Computed values

When Rb$_2$Ag$_2$ZrSe$_3$S (space group P1) is calculated with r2SCAN+rVV10, the unit cell volume (9 atoms) is 259.5 Å³.
We ran r2SCAN on Y2AuO2 (space group I4/mmm) and found that its unit-cell volume (Z = 2) is 177.8 Å³.
We ran PET-OMat-S (machine-learned potential) on YAsTe (space group P4/nmm) and found that its unit cell volume is 151.5 Å³ and its number of formula units Z is 2.
We ran LDA on CrMoO$_6$ (space group P42$_1$2) and found that its cell volume V is 198.3 Å³ and its number of atoms in the cell is 16.
We ran r2SCAN on Ti$_6$PtPd (space group Pm$\bar{3}$) and found that its unit-cell volume is 127.4 Å³ and its number of atoms in the cell is 8.
We ran r2SCAN+rVV10 on K4Na14Ba9O18 (space group C2/m) and found that its unit-cell volume (Z = 2) is 1586 Å³.
When AuGaTeSe (space group I2$_1$2$_1$2$_1$) is calculated with optB88-vdW, the volume of the unit cell is 459.0 Å³ and the number of formula units Z is 4.
When Al$_3$PAs$_2$ (space group Imm2) is calculated with GFN1-xTB (tight binding), the volume of the conventional unit cell (12 atoms) is 258.1 Å³.
We ran r2SCAN on Lu$_{16}$Bi$_{15}$IrO$_{48}$ (space group R3) and found that its unit cell volume (hexagonal axes) is 3595 Å³ and its number of atoms in the cell is 240.
We ran r2SCAN on CaCuO$_2$ (space group Cmmm) and found that its unit cell volume is 187.5 Å³ and its number of atoms in the cell is 16.
We ran PBEsol on Li$_9$Ge$_2$ (space group C2/m) and found that its volume of the conventional unit cell (Z = 2) is 337.5 Å³ and its volume per atom is 15.34 Å³.
When Nb$_4$Mo$_8$IrRh$_3$ (space group Cm) is calculated with r2SCAN, the cell volume (32 atoms) is 506.5 Å³.
When GdRh2Si2 (space group I4/mmm) is calculated with revPBE, the cell volume V is 169.1 Å³ and the number of formula units Z is 2.
We ran r2SCAN on Cs$_2$LuGaO$_4$ (space group Cc) and found that its conventional cell volume is 1361 Å³ and its number of atoms in the cell is 64.
When W$_2$Ta$_2$Ge$_3$Si$_5$ (space group Pm) is calculated with PET-MAD-S 1.6 (machine-learned potential), the volume of the unit cell is 173.5 Å³ and the number of formula units Z is 1.
We ran LDA on scheelite-type PbWO4 (space group I41/a) and found that its unit-cell volume is 337.4 Å³ and its number of atoms in the cell is 24.
When SnGeSeTe (space group R3m) is calculated with PBEsol, the cell volume V (hexagonal axes) is 314.6 Å³ and the number of formula units Z is 3.
When Ti$_4$Ir$_7$Co (space group C2/m) is calculated with r2SCAN, the unit cell volume is 366.2 Å³ and the number of formula units Z is 2.
We ran r2SCAN on Ba$_4$AuO (space group I4$_1$/a) and found that its unit cell volume (Z = 4) is 964.3 Å³.
When ordered ZnS$_{0.2}$Se$_{0.8}$ (space group R3m) is calculated with Stillinger-Weber (force field), the unit-cell volume (hexagonal axes) is 666.2 Å³ and the number of atoms in the cell is 30.
When MgZrZnSn (space group P-1) is calculated with PET-MAD-S 1.6 (machine-learned potential), the volume of the unit cell is 78.93 Å³, the number of formula units Z is 1 and the volume per atom is 19.73 Å³.
When Sr2Br3 (space group C2/m) is calculated with HSEsol, the volume of the unit cell is 777.0 Å³ and the number of formula units Z is 4.
We ran r2SCAN on EuGa2 (space group Imma) and found that its cell volume is 262.6 Å³ and its number of atoms in the cell is 12.
We ran PBE on BaCaTi$_2$O$_6$ (space group P4/mmm) and found that its unit cell volume is 124.3 Å³, its number of formula units Z is 1 and its volume per atom is 12.43 Å³.